Na2Al(OH)4Cl (P4/nmm), electrons by HSE06 + SOC -> thermoelectric power (TEP) at 900 K with doping of 1e+18 per cubic centimetre -536 μV/K, thermoelectric power (TEP) at 900 K with doping of 1e+19 per cubic centimetre -340 μV/K, thermoelectric power (TEP) at 900 K with doping of 1e+20 per cubic centimetre -157 μV/K
CaPtTeO₆ (P312, trigonal), at a temperature of 300 K by r2SCAN -> a-axis lattice thermal conductivity of a single 100 nm grain 12 W/(m K), lattice contribution to the thermal conductivity along b within one grain of size 100 nm 12 W/(m K), lattice thermal conductivity along the c axis within a single 100 nm grain 3.5 W/(m K)
MgCd4Te5 (R3m), self-trapped electron by r²SCAN+rVV10 (remark: no self-trapped carrier was found) -> polaron stabilization energy 0.00 eV
LaZnF₅ (C2/c, monoclinic) by r2SCAN -> energy above the convex hull 103 meV atom⁻¹, E_coh per atom 4.98 eV/atom, calculated density 4.37 g/cm³
K₂TcI₄Br₂ (C2/m, monoclinic) by r²SCAN+rVV10 -> average Bader charge of K 0.86 e, average Bader charge of Tc 1.17 e, average Bader charge of I -0.45 e, average Bader charge of Br -0.55 e
CuInSn (R3m, rhombohedral) by r2SCAN -> electronic density of states near the Fermi level (within about 0.2 eV) 0.400 states/eV per atom, mean Fermi velocity ⟨vF⟩ 11.01 10⁵ m/s
12H-Na₂Ba₆Mn₂Ru₂O₁₇ by r²SCAN+U -> C11 133 GPa, C12 54.0 GPa, C13 46.3 GPa, C33 164 GPa, C44 35.9 GPa
La2Ni2Zn (P4/mbm) by r2SCAN -> 450 nm reflectance 59 %, 550 nm reflectance 61 %, 633 nm reflectance 61 %, 650 nm reflectance 62 %